| formula | symmetry | method | result |
|---|---|---|---|
| RhPd₂Pt₅ | #69 | r2SCAN meta-GGA | rhodium site moment 1.24 μB; palladium site moment 0.36 μB |
| FeNi₆Cu | #187 | r2SCAN meta-GGA | iron site moment 3.16 μB |
| YFe₄Sn₆ | #121 | r2SCAN meta-GGA | yttrium site moment -0.06 μB; iron site moment 2.54 μB |
| ScZr₂Cu | #139 | r2SCAN meta-GGA | scandium site moment 0.05 μB |
| TlBaNpCl6 | P-31c | r2SCAN+U | neptunium site moment 3.70 μB |
| CaNiCrO(PO₄)₂ | #62 | r2SCAN+U | nickel site moment 1.72 μB; chromium site moment -1.62 μB |
| Pb₂Cu(BO₃)₂ | #14 | r2SCAN+U | copper site moment 0.70 μB |
| CuCdGe₂O₆ | #15 | r2SCAN+U | copper site moment 0.71 μB |
| CsTlNpBr6 | P-31c | r2SCAN+U | neptunium site moment 2.99 μB |
| FeICl₅ | #15 | r2SCAN+U+rVV10 | iron site moment 3.85 μB; iodine site moment -0.31 μB |
| VNi₅Pd₂ | #55 | r2SCAN meta-GGA | vanadium site moment -0.78 μB; palladium site moment 0.12 μB |
| TiNiPd₂Pt₂ | #26 | r2SCAN meta-GGA | titanium site moment -0.08 μB; nickel site moment 0.45 μB |
| CrNpMoO₆ | #163 | r2SCAN+U | chromium site moment 2.39 μB; neptunium site moment 1.41 μB; molybdenum site moment 1.73 μB; oxygen site moment -0.06 μB |
| calcium ruthenium trioxide (CaRuO₃) | #140 | r2SCAN meta-GGA | ruthenium site moment 1.12 μB |
| Cs₃Sr₂NpO₆ | #12 | r2SCAN+U | neptunium site moment 1.88 μB |
| In₂NpBr₄Cl₂ | #12 | r2SCAN+U | neptunium site moment 2.90 μB |